Within r²SCAN+U, CsAcCoO4 (P21/m) is found to have a hole mass (at 9° from the normal to the bc plane) of 25 m_e and a hole mass (at 9° from c) of 44 m_e.
Within r²SCAN+U, trigonal CsMnPuCl6 (P312) is found to have a mean Bader basin volume (Cs) of 39.9 Å³, a mean Bader basin volume (Mn) of 11.5 Å³, a mean Bader basin volume (Pu) of 20.7 Å³ and a mean Bader basin volume (Cl) of 34.4 Å³.
monoclinic SnTc2F8 (C2/m) was studied in r²SCAN+rVV10, where its distance to the next valence band of its spin equals 0.01 eV.
monoclinic Mg3PdO2(BO3)2 (100) (C2/m) (top layer O, then Mg, O and B, from the bulk band edges) was studied in HSE06, where its surface electron affinity equals 4.7 eV.
monoclinic BaAgAuSiTe4 (C2) was studied in HSE06+SOC, where its undoped conductivity over relaxation time (third, 300 K) equals 0.00019 ×10¹⁸ per Ω m s, its undoped conductivity over relaxation time (third, 600 K) equals 0.037 ×10¹⁸ per Ω m s and its undoped conductivity over relaxation time (third, 900 K) equals 0.27 ×10¹⁸ per Ω m s.
Within r²SCAN with HSE06 band edges, Ti on Ta's site in Li4TaNb3O12 (R3) is found to have a zero phonon line (electron capture at charge 0) of 3.97 eV, a relaxation energy (electron capture at charge 0) of 1.10 eV, a mean phonon energy (electron capture at charge 0) of 61 meV, a lower bound on the Huang Rhys factor (electron capture at charge 0) of 18.1 and an emission peak if radiative (electron capture at charge 0) of 2.87 eV.
Within r²SCAN, Sc2ZrNiCu2Ga3 (Amm2) is found to have a colour CIELAB (L*) of 79, a colour CIELAB (a*) of -2, a colour CIELAB (b*) of 7 and a colour CIELAB (C*) of 7.
Neutral tellurium on the scandium site (site 1 of 3) in monoclinic Sc5AsTe5 (C2/m) (33-atom supercell) was studied in LDA, where its density of states within about 0.4 eV of the Fermi level equals 0.329 states/eV per atom.
Within r²SCAN, BaCaTa2O7 (Immm) is found to have a volume of 14 Å³ per atom.
Electrons in HfCoP (Pnma) was studied in r²SCAN+SOC (remark: The undoped crystal's own electrons and holes change the coefficient by 10 μV/K or more up to 10²⁰ per cm³ at 300 K, up to 10²¹ at 600 K and up to 10²¹ at 900 K, and the second set's often at heavier doping and lower temperature too. Those values hang on the overlap, and on giving electrons and holes the same relaxation time. r2SCAN can close a real gap. HSE06 gives these bands no gap), where its Seebeck coefficient at 300 K (doping 1e+18 per cm³) equals -27 μV/K, its Seebeck coefficient at 300 K (doping 1e+19 per cm³) equals -29 μV/K, its Seebeck coefficient at 300 K (doping 1e+20 per cm³) equals -38 μV/K and its Seebeck coefficient at 300 K (doping 1e+21 per cm³) equals -31 μV/K.
Within r²SCAN with HSE06 band edges, interstitial fluorine in orthorhombic BaGaF5 (P212121) is found to have a transition level above valence band (+1/0) of 1.54 eV, a transition level below conduction band (+1/0) of 6.99 eV, a transition level above valence band (0/-1) of 3.24 eV and a transition level below conduction band (0/-1) of 5.30 eV.
Within r²SCAN+rVV10, Pm-3m Ca3PN(110) on Fd-3m Si(110) is found to have a work of separation of 1.70 J/m², a shortest distance across of 1.69 Å and an interface dipole of -3.25 eV.
tetragonal SrGe2P2 (P42mc) was studied in r²SCAN, where its shear modulus equals 31.1 GPa, its Young's modulus equals 78.7 GPa, its Poisson ratio equals 0.27, its density equals 4.15 g/cm³, its hydrostatic bulk modulus equals 55.9 GPa and its universal anisotropy index equals 1.0.
Within GW (G0W0 from HSE06), orthorhombic B4P3N (Imm2) (+1% isotropic strain within the (010) plane) is found to have a computed smallest direct gap of 1.491 eV.
tetragonal VRh4Zn2Ga (P4/mmm) was studied in r²SCAN, where its plasma frequency equals 3.09 eV, its rms Fermi velocity equals 4.03 ×10⁵ m/s, its resistivity times mean free path equals 22.2 ×10⁻¹⁶ Ω m², its lowest plasma frequency equals 2.90 eV, its highest plasma frequency equals 3.44 eV and its resistivity times mean free path along best axis equals 17.4 ×10⁻¹⁶ Ω m².
N-type carriers in orthorhombic germanium(II) oxide (GeO) (Pbcm) was studied in HSE06+SOC, where its Seebeck coefficient at 900 K (doping 1e+18 per cm³) equals -678 μV/K, its Seebeck coefficient at 900 K (doping 1e+19 per cm³) equals -480 μV/K, its Seebeck coefficient at 900 K (doping 1e+20 per cm³) equals -286 μV/K and its Seebeck coefficient at 900 K (doping 1e+21 per cm³) equals -122 μV/K.
orthorhombic Ba3Au4 (Immm) was studied in r²SCAN, where its states at the Fermi level equals 0.65 per eV per atom.
trigonal Mn4FeSi3 (P-31m) was studied in r²SCAN, where its bulk modulus equals 142 GPa.
A sulfur substitutional on nitrogen in hexagonal molybdenum dinitride (MoN2) (P63/mmc) was studied in HSE06, where its transition level above valence band (+1/0) equals 1.52 eV and its transition level below conduction band (+1/0) equals 0.05 eV.
Within PET-OMat-S (machine-learned potential), rhombohedral Rb3K3TeS2Se3 (R3) (uniaxial strain ε = -0.75% along [1-100]) is found to have a lowest optical phonon at the zone centre (negative if imaginary) of 35.76 cm⁻¹.
Within r²SCAN, orthorhombic Y2Pd5Ga4 (Fmmm) is found to have an interband ε2 (3 eV) of 10 and an interband ε2 (5 eV) of 6.3.
monoclinic gadolinium pyrosilicate (Gd2Si2O7) (C2/m) (-0.75% isotropic strain within the (100) plane) was studied in MACE-MPA-0 (machine-learned potential), where its lowest optical phonon at the zone centre (negative if imaginary) equals 68.86 cm⁻¹.
Within PBEsol, orthorhombic Fe5Pt3 (Cmmm) is found to have a plasma energy (carriers by spin, majority) of 4.8 eV, a states at Fermi level (carriers by spin, majority) of 0.21 per eV per atom, an electron phonon coupling lambda (carriers by spin, majority) of 0.14, a transport electron phonon coupling (carriers by spin, majority) of 0.12, a plasma energy (carriers by spin, minority) of 3.0 eV and a states at Fermi level (carriers by spin, minority) of 0.68 per eV per atom.
The (10-14) surface of magnesite (MgCO3) (R-3c) was studied in r²SCAN+rVV10, where its surface ionization energy equals 7.1 eV.
Sc8Ru2Ag (Imm2) was studied in r²SCAN, where its plasma frequency equals 1.76 eV, its rms Fermi velocity equals 1.82 ×10⁵ m/s, its resistivity times mean free path equals 32.1 ×10⁻¹⁶ Ω m², its lowest plasma frequency equals 1.24 eV, its highest plasma frequency equals 2.41 eV and its resistivity times mean free path along best axis equals 18.2 ×10⁻¹⁶ Ω m².
Within r²SCAN+SOC, VMnCo2 (P4/mmm) is found to have a spin magnetisation of 0.94 T.
MgCo4(P2O7)4 (P1) was studied in r²SCAN+U, where its net moment equals 0.0 μB per atom.
Within r²SCAN, triclinic Ta2NiGe (P-1) is found to have a shear modulus of 88.5 GPa, a Young's modulus of 233 GPa, a Poisson ratio of 0.32, a density of 13.5 g/cm³, a hydrostatic bulk modulus of 213 GPa and a universal anisotropy index of 0.84.
orthorhombic CuRhGeS4 (Imma) was studied in r²SCAN, where its bulk over shear modulus equals 1.83, its longitudinal sound speed equals 6.03 km/s, its transverse sound speed equals 3.39 km/s, its mean sound speed equals 3.77 km/s, its Debye temperature equals 434 K and its minimum lattice thermal conductivity equals 1.1 W/(m K).
Within DD-r²SCANH, BeAg2GeO4 (I-4) is found to have a computed band gap of 3.1 eV.
orthorhombic Ag2HgGeSe2S2 (Fmm2) was studied in r²SCAN+rVV10, where its hole mass (along a) equals 0.34 m_e, its hole mass (along c) equals 1.8 m_e and its hole mass (along b) equals 2.1 m_e.
triclinic CuSeO4·H2O (P-1) was studied in r²SCAN, where its mean on site force constant (Cu) equals 206 N/m, its mean on site force constant (H) equals 256 N/m, its mean on site force constant (Se) equals 901 N/m and its mean on site force constant (O) equals 325 N/m.